Simulation summary

CaRuCoAs2 (I-4m2)
functional: HSE12+SOC
remark: doubtful: it relaxed to a cell whose proportions differ from the given one's by over 8%
volume of the unit cell (10 atoms): 166.3 Å³
volume per atom: 16.63 Å³

AgCuAl2 (I4/mmm)
functional: r2SCAN meta-GGA
volume of the conventional unit cell: 118.4 Å³
number of formula units Z: 2

bct elemental tin (#139)
functional: r2SCAN meta-GGA
conventional cell volume (2 atoms): 54.41 Å³

magnesium cadmium telluride Mg₃CdTe₄ (#215)
functional: r2SCAN+rVV10
cell volume V: 269.4 Å³
number of formula units Z: 1

Ag (I4/mmm)
functional: DFT-LDA
volume of the conventional unit cell: 32.33 Å³
number of atoms in the cell: 2

RbSrCO₃F (#187)
functional: DFT-LDA
unit cell volume: 108.4 Å³
number of atoms in the cell: 7

Na2SrO2 (P-3m1)
functional: r2SCAN meta-GGA
unit cell volume (Z = 1): 75.20 Å³
volume per atom: 15.04 Å³

W₂TaMo₃ intermetallic (#35)
functional: PET-OMAD-S (machine-learned potential)
unit cell volume (Z = 2): 189.6 Å³
volume per atom: 15.80 Å³

Au₂SiP₂ (#63)
functional: DFT (PBE)
unit cell volume: 398.9 Å³
number of formula units Z: 4

lanthanum manganese silicide LaMn₂Si₂ (#139)
functional: DFT (PBE)
conventional cell volume (Z = 2): 170.9 Å³

tetragonal LaVO4 (I41/amd)
functional: AM05
cell volume V (24 atoms): 365.4 Å³

sodium bismuth selenide Na₂Bi₈Se₁₃ (#12)
functional: r2SCAN+rVV10
cell volume: 1321 Å³
number of formula units Z: 2
volume per atom: 28.71 Å³

magnesium lead bromide MgPb₂Br₆ (#162)
functional: r2SCAN meta-GGA
volume of the unit cell (9 atoms): 293.0 Å³

strontium nickelate (#186)
functional: DFT (PBEsol)
cell volume V: 118.4 Å³
number of atoms in the cell: 10
volume per atom: 11.84 Å³

tantalum cobalt telluride Ta₈CoTe (#63)
functional: r2SCAN+rVV10
unit cell volume: 731.6 Å³
number of atoms in the cell: 40

SnPd2Te3Se3 (P3m1)
functional: r2SCAN meta-GGA
volume of the unit cell (Z = 1): 226.2 Å³

Ta3C3SeCl (R-3m)
functional: r2SCAN+rVV10
unit cell volume (hexagonal axes): 730.1 Å³
number of formula units Z: 6

magnesium niobium sulfide MgNb₂S₆ (#12)
functional: MACE-MPA-0 (machine-learned potential)
remark: doubtful: it relaxed to a cell whose proportions differ from the given one's by over 8%
volume of the unit cell (Z = 2): 468.0 Å³

CoPt₅ intermetallic (#65)
functional: PET-OMat-S (machine-learned potential)
volume of the unit cell: 179.7 Å³
number of atoms in the cell: 12

In₂AlHTe₄ (#8)
functional: r2SCAN meta-GGA
unit cell volume (Z = 2): 556.6 Å³
volume per atom: 34.79 Å³

magnesium aluminum tin arsenide MgAl₂SnAs₄ (#121)
functional: r2SCAN+D3(BJ)
unit cell volume: 395.2 Å³
number of atoms in the cell: 16

Au₅Sn intermetallic (#12)
functional: WC
conventional cell volume (12 atoms): 220.7 Å³
volume per atom: 18.39 Å³

lithium silver carbide LiAgC₂ (#187)
functional: PET-OMat-S+D3(BJ) (machine-learned potential)
cell volume: 63.27 Å³
number of atoms in the cell: 4
volume per atom: 15.82 Å³

rock-salt titanium mononitride (#225)
functional: DFT (PBEsol)
conventional cell volume: 74.43 Å³
number of formula units Z: 4
volume per atom: 9.303 Å³